Simulation summary

Formula	Symmetry	Case	Method	Remark	Result
NaMgSbO4	I-4, #82	P = 20 GPa	r²SCAN	-	frequency of the lowest Γ-point optical mode (negative values denote imaginary frequencies) 166.8 cm-1
LaY3Sb2Se2	Pm	-	GGA-PBEsol	without LO-TO splitting	highest phonon wavenumber at q = 0 (without LO–TO splitting) 192 cm-1
ThNI	P4/nmm, #129	Mn substituting for Th, at the defect's most favorable μ limit	r2SCAN+rVV10 with HSE06 band edges	further charges may be stable	formation energy at the VBM for charge state +1 2.04 eV; formation energy at the VBM for charge state 0 2.43 eV; formation energy at the VBM for charge state -1 2.99 eV; formation energy at the VBM for charge state -2 5.78 eV
Si6CSn2Ge3	C2, #5	-	SevenNet-0 (machine-learned potential)	-	shear modulus (VRH average) 24.70 GPa; Young's modulus (Voigt–Reuss–Hill average) 66.63 GPa; highest Γ-point phonon frequency of the simulation cell 570.7 cm-1; E_mix (ref. Si6CGe5 and Si6CSn5, both C2) 3.298 meV per atom; polycrystalline Poisson's ratio ν (Hill average) 0.349; isotropic aggregate VP 5.029 km/s
SiO2	P-1, #2	Pb substituting for Si (site 2 of 2), 1 out of 12	HSE	doubtful: it includes the strain energy of another functional's geometry	substitution energy E_sub 8.13 eV
LiBaAs	P-6m2, #187	Fe substituting for Li	r2SCAN+rVV10 with HSE06 band edges	-	emission FWHM at 300 K for hole capture in charge state 0 0.29 eV
Rb3ErAc2Se6	C2/m, #12	-	r2SCAN+rVV10	-	me* along b 0.50 m_0; electron mass in a direction 5° away from the perpendicular to the b–c plane 0.54 m_0; effective mass of electrons at an angle of 5° to the crystallographic c axis 0.67 m_0
Ga2AlN3	Cmc21, #36	-	the Bethe-Salpeter equation for an X-ray absorption spectrum (on r2SCAN's bands)	-	σ_abs at the first N K-edge XAS peak (BSE) 3.13 Mb